Na5PuO4 (C2/m) by HSE06 hybrid DFT → theoretical least direct gap 0.69 eV
cubic double perovskite Sr2MnWO6 by HSE06 hybrid DFT → theoretical least direct gap 2.76 eV, theoretical band gap with spin-orbit coupling 2.73 eV